Simulation summary

YNi4In (Cmmm) / r²SCAN / states at the Fermi level per eV per atom of its element (Y 4d) 0.46 / states at the Fermi level per eV per atom of its element (Ni 3d) 0.63 / states at the Fermi level per eV per atom of its element (In 5s) 0.066 / states at the Fermi level per eV per atom of its element (In 5p) 0.29
CrMg₂N₄Zn (I-42m), n-type carriers / HSE06 + SOC / Seebeck coefficient at 900 K (doping 1e+18 per cm³) -660 μV/K / Seebeck coefficient at 900 K (doping 1e+19 per cm³) -462 μV/K / Seebeck coefficient at 900 K (doping 1e+20 per cm³) -269 μV/K / Seebeck coefficient at 900 K (doping 1e+21 per cm³) -106 μV/K
Cl₁₂CsNa₃Sr₄ (Im-3) / r²SCAN+rVV10 / field gradient Vzz (Cs) 0.00 ×10²¹ V/m² / field gradient Vzz (Na) 1.75 ×10²¹ V/m² / field gradient's asymmetry (Na) 0.17 / quadrupole coupling size (Na) 4.41 MHz / highest NQR line (Na) 2.21 MHz / field gradient Vzz (Sr) 0.46 ×10²¹ V/m²
N₅Si₃Y (P2₁2₁2₁), C_N, Wyckoff position 4a (0.23, 0.15, 0.98) / r²SCAN with HSE06 band edges / zero phonon line (electron capture at charge 0) 3.39 eV / relaxation energy (electron capture at charge 0) 1.11 eV / mean phonon energy (electron capture at charge 0) 73 meV / lower bound on the Huang Rhys factor (electron capture at charge 0) 15.1 / classical barrier to nonradiative capture (electron capture at charge 0) 1.18 eV / emission peak if radiative (electron capture at charge 0) 2.29 eV
HfLu₂N₂O₄Zr (C2) / MS1 / mean electron effective mass 0.57 m_e
ordered In₀.₅Ga₀.₅N (Pmc2₁), V_Ga / r²SCAN with HSE06 band edges / transition level above valence band (+3/+2) 0.29 eV / transition level below conduction band (+3/+2) 1.29 eV / transition level above valence band (+2/+1) 0.68 eV / transition level below conduction band (+2/+1) 0.91 eV / transition level above valence band (+1/0) 1.57 eV / transition level below conduction band (+1/0) 0.01 eV
Au₃Cl₄Cs₈ (C2/m) / r²SCAN+rVV10 / electrons outside the atoms per formula unit 0.31
Ga₃Rh (P4₂/mnm), V_Rh×, Rh-rich growth conditions / r²SCAN / formation energy 1.9 eV
NiPSe (P2₁3) / r²SCAN / reflectance (450 nm) 51 % / reflectance (550 nm) 48 % / reflectance (633 nm) 43 % / reflectance (650 nm) 43 %
Mn₆Ti₅W (Cmmm) / r²SCAN / states at Fermi level with spin-orbit coupling 0.73 per eV per atom / cohesive energy with spin-orbit coupling 4.28 eV/atom
Se₄TeTl₂ (C2/m) / r²SCAN+rVV10 / calculated least direct gap with spin-orbit coupling 0.55 eV
TaNbRu4Cu2 (I4/mmm) / SevenNet-0 (machine-learned potential) / volume 15 Å³/atom